Calculated properties

compound  symmetry  theory  transverse speed of sound in a polycrystal [km/s]  elastic Debye temperature [K]
HfZrAg  P4/mmm  DFT (PBEsol)  2.173  266.0
AgCa2Co3  R-3m  DFT (PBEsol)  2.612  342.7
Cd2Ga6Hf3Zn  C2/m  PET-OMat-S (machine-learned potential)  2.101  266.9
La4N4STe3Ti2  Amm2  SevenNet-l3i5 (machine-learned potential)  2.386  284.8